Simulation summary

Cr(100)/ML SnS2 contact
functional: r2SCAN+rVV10
remark: the sheet didn't stay whole
energy per unit area to separate the interface into unrelaxed slabs: 8.262 J/m2
sheet-to-surface distance: 1.254 Å
contact work function: 4.158 eV
vacuum level change (sheet-covered minus bare surface): 1.517 eV

film of amorphous Hf0.7Sr0.3O1.7 on 4H-SiC
functional: dielectric-dependent PBE0
remark: a learned potential made the glass
calculated E_g (insulator): 6.071 eV